DFT results

- Fm-3m TiN(100) on F-43m ZnS(110): r²SCAN+rVV10 with HSE06 band edges (remark: this method failed a lab check: a barrier's change between two metals on one substrate) electron barrier 0.694 eV, hole barrier 2.71 eV
- YbRu2Ir2Sb12 [C2/m]: r2SCAN meta-GGA formation energy -0.4 eV/atom
- Pd2Pt8Cu [C2/m]: r2SCAN meta-GGA resistivity times mean free path along worst axis 13.3 ×10⁻¹⁶ Ω m²
- monoclinic Cu2(OH)3Cl (copper oxychloride) [P2_1/m, No. 11]: HSE06 hybrid DFT calculated band gap 3.5 eV
- La6CoCl10 [P-1]: r²SCAN+rVV10 formation energy -2.3 eV/atom
- orthorhombic CeAl2AmO6 [Imm2, No. 44]: r²SCAN+U resistivity times mean free path along worst axis 290 ×10⁻¹⁶ Ω m², spin polarisation of current 100 %
- Ni(111) on Sc2Si2O7(110) (thortveitite structure): r²SCAN+rVV10 (remark: this method failed a lab check: a work of adhesion's change between two substrates) work of separation 1.06 J/m², work of adhesion (at most twice the metal's surface energy) 1.06 J/m², contact angle 125 degrees
- cadmium telluride (001) contacted by copper monotelluride: r2SCAN meta-GGA interface energy 0.72 J/m²